DFT results

In<sub>2</sub>Te<sub>2</sub>Se (Cc)
functional: r2SCAN+rVV10 and r2SCAN
remark: signs depend on the cell's orientation
d<sub>11</sub>: -5.5 pC/N
d<sub>12</sub>: 5.5 pC/N
d<sub>13</sub>: 0.0 pC/N
d<sub>15</sub>: -7.7 pC/N
d<sub>24</sub>: 7.4 pC/N
d<sub>26</sub>: 8.5 pC/N

TaW<sub>2</sub>Ti<sub>4</sub>Nb<sub>2</sub> (C2/m)
functional: r²SCAN
average distance from the Nb site to its 14 nearest neighbors: 2.998 Å

C<sub>10</sub>H<sub>4</sub>N<sub>2</sub>S<sub>2</sub> (P-1)
functional: r2SCAN+rVV10
∂E<sub>g</sub>/∂p: -183 meV/GPa
calculated V(dE_g/dV): 2.34 eV
calculated direct-gap volume deformation potential a<sub>V</sub>: 1.26 eV
hydrostatic bulk modulus: 12.8 GPa

GeV<sub>2</sub>O<sub>6</sub> (P-1)
functional: r2SCAN+U
zz component of the Ge electric-field-gradient tensor in its principal axis system: -3.59 ×10²¹ V/m²
asymmetry parameter of the electric field gradient at Ge: 0.58
Ge quadrupolar coupling constant C<sub>Q</sub> (absolute value): 17.0 MHz
highest nuclear quadrupole resonance frequency of germanium: 2.76 MHz
zz component of the V electric-field-gradient tensor in its principal axis system: 3.65 ×10²¹ V/m²
asymmetry parameter of the electric field gradient at V: 0.26

ZnScInSe3 (Cmcm)
functional: r2SCAN+rVV10 shifted to the HSE06 gap
refractive index for 589 nm light polarised parallel to the a-axis: 3.37
refractive index along the b axis at 589 nm: 3.48
n<sub>c</sub>(589 nm): 3.44

Ag8Au2Zn (C2/m)
functional: r²SCAN
mean atoms-in-molecules (AIM) basin volume for Ag: 16.8 Å3
mean atoms-in-molecules (AIM) basin volume for Au: 19.5 Å3
mean atoms-in-molecules (AIM) basin volume for Zn: 13.9 Å3

delafossite CuGaO<sub>2</sub> (R-3m), temperature: 300, mass of: Ga, mass: 52.0
functional: Boltzmann equation in r2SCAN+U, with Ga's mass set to 52
coherence fraction κ<sub>C</sub>/κ<sub>L</sub> at 300 K (r2SCAN+U, BTE, one element's mass changed): 0.55 %
ratio of four-phonon to total scattering for heat-transporting modes at T = 300 K in an r2SCAN+U BTE calculation with the mass of one atomic species altered: 14.0 %
phonon MFP at 50% κ<sub>L</sub> accumulation at 300 K from the r2SCAN+U BTE with the atomic mass of one element modified: 89.0 nm
r²SCAN+U phonon BTE thermal conductivity in the a direction at 300 K with a modified mass for one atomic species: 25.39 W m-1 K-1
r2SCAN+U phonon thermal conductivity in the b direction at 300 K from the Boltzmann transport equation with one element's atomic mass changed: 25.39 W m-1 K-1
κ<sub>L</sub> along c at 300 K (r2SCAN+U BTE, modified mass for one element): 45.52 W m-1 K-1

melt-quenched amorphous SiO (atomic ratio Si:O = 33.3:66.7), substitutional Se impurity at the Si site (Se<sub>Si</sub>)
functional: HSE
remark: this method missed its lab check; a learned potential made the glass; HSE06 spreads holes too much in silica; only 3 of 6 sites gave a value; often inside a band
site-to-site standard deviation of the vertical transition level (+1 → +2) relative to the valence band maximum: 0.09 eV